Simulation summary

RPBE predicts that monoclinic Mn2STe (Cm) (remark: another spin order may be lower) has a total spin moment per formula unit of 9.90 μB.

r2SCAN+rVV10 predicts that tetragonal TaTe4 (P4/mcc) has a total spin moment per formula unit of 0.00 μB.

DFT (PBEsol) gives monoclinic Fe2CoPd (C2/m) (remark: another spin order may be lower) a total spin moment per formula unit of 7.28 μB.

DFT (PBEsol) predicts that Na2Li4Br3Cl3 (Cm) has a total spin moment per formula unit of 0.00 μB.

r2SCAN meta-GGA gives rhombohedral NaScS2 (R-3m) a total spin moment per formula unit of 0.00 μB.

r2SCAN meta-GGA gives cubic FeSb3 (Im-3) a total spin moment per formula unit of 0.00 μB.

r2SCAN meta-GGA predicts that monoclinic MgC2O4 (P21/c) has a total spin moment per formula unit of 0.00 μB.

rev-vdW-DF2 predicts that SrTe2 (I4/mcm) has a total spin moment per formula unit of 0.00 μB.